Q: What does rev-vdW-DF2 give for Bi$_3$Ca$_2$Na (P$\bar{6}$2m)?
A: The unit-cell volume (12 atoms) is 418.3 Å³.

Q: What does optB86b-vdW give for RuV$_2$ (P4/mmm)?
A: The volume of the unit cell (6 atoms) is 78.97 Å³.